{"compound": "MnInCrO4", "space_group": "Imma, orthorhombic", "system": "at 600 K", "method": "r2SCAN+U", "median free path (heat carriers) [nm]": 74, "median speed (heat carriers) [km/s]": 3.2, "median lifetime (heat carriers) [ps]": 21}
{"compound": "Sr2ZnSb2", "space_group": "Cmc21, orthorhombic", "method": "r2SCAN+rVV10", "electron effective mass [m_e]": 0.30}
{"compound": "CoFeBi2O8", "space_group": "Cmmm, orthorhombic", "method": "DFT (r2SCAN)", "remark": "doubtful: the run may have ended in a false, metastable or unconverged electronic or spin state", "formation energy [eV/atom]": -1.06}
{"compound": "SrLuCuS3", "space_group": "Cmcm", "system": "Mg on Lu's site, in the growth that favours it most", "method": "r2SCAN with HSE06 band edges", "formation energy with Fermi level at valence band top (charge 0) [eV]": 1.10, "formation energy with Fermi level at valence band top (charge -1) [eV]": 1.15}
{"compound": "Ta2GaC(0001) slab", "space_group": "R3m, rhombohedral", "system": "Ta-terminated, with C beneath", "method": "DFT (r2SCAN)", "work function [eV]": 5.02}
{"compound": "Bi2ZnZrO6", "space_group": "R3", "system": "N on O's site, site 9b at 0.1 0.73 0.28, in the growth that favours it most", "method": "r2SCAN with HSE06 band edges", "formation energy with Fermi level at valence band top (charge +1) [eV]": 2.34, "formation energy with Fermi level at valence band top (charge 0) [eV]": 3.46, "formation energy with Fermi level at valence band top (charge -1) [eV]": 4.90}
{"compound": "YSF (yttrium fluorosulfide)", "space_group": "C2/m, monoclinic", "method": "r2SCAN shifted to the HSE06 gap", "refractive index at long wavelengths": 2.07, "electronic permittivity": 4.29, "refractive index at 589 nm": 2.14, "birefringence at long wavelengths": 0.156, "birefringence at 589 nm": 0.178, "Abbe number": 22}
{"compound": "CaZnO2", "space_group": "Pnma, orthorhombic", "method": "hybrid DFT (HSE06)", "computed band gap [eV]": 3.76}
{"compound": "In3CrS6", "space_group": "R3", "method": "DFT (r2SCAN)", "electron mass (in the ab plane) [m_e]": 1.5, "electron mass (along c) [m_e]": 1.0}
{"compound": "FeOF (iron oxyfluoride)", "space_group": "P21/c, monoclinic", "method": "r2SCAN+U", "elastic constant (C44) [GPa]": 56.9, "elastic constant (C55) [GPa]": 41.1, "elastic constant (C66) [GPa]": 66.0, "elastic constant (C15) [GPa]": 8.9, "elastic constant (C25) [GPa]": 20.5, "elastic constant (C35) [GPa]": 34.4}
{"compound": "calcium metagermanate wollastonite(01-1) slab", "space_group": "P-1, triclinic", "system": "O-terminated, with O and O beneath", "method": "DFT (r2SCAN)", "outer atoms move out from slab middle (O) [Å]": 0.15}
{"compound": "CoSb2O3I2", "space_group": "P-1", "method": "r2SCAN+U+rVV10", "electron mass (at 9° from [1−10]) [m_e]": 0.72, "electron mass (at 26° from [110]) [m_e]": 1.1, "electron mass (at 10° from the normal to the ab plane) [m_e]": 4.0}